ZnGeN2 in Pna21, temperature: 300, mass of: Ge, mass: 65.4 by Boltzmann equation in PET-MAD, on a structure that the potential relaxed and DFT didn't, with Ge's mass set to 65.4 → coherence fraction κC/κL at 300 K (MLIP, BTE, one element's mass changed) 0.35 %, relative contribution of four-phonon processes to the scattering of heat-carrying modes at 300 K, from the Boltzmann transport equation with a machine-learned potential and one element's atomic mass modified 4.0 %, mean free path Λ50 at which the normalized cumulative κ_lat reaches 0.5 (BTE with an ML potential, one element's mass modified, T = 300 K) 431.7 nm, κ_lat(300 K) along the a axis from the BTE with MLIP force constants and mass substitution on one element 63.42 W m-1 K-1, lattice thermal conductivity along the b axis at 300 K from the Boltzmann transport equation using a machine-learning potential with the atomic mass of one element changed 59.89 W m-1 K-1, phonon thermal conductivity in the c direction at 300 K from the Boltzmann transport equation using a machine-learned interatomic potential, with one element's mass altered 67.78 W m-1 K-1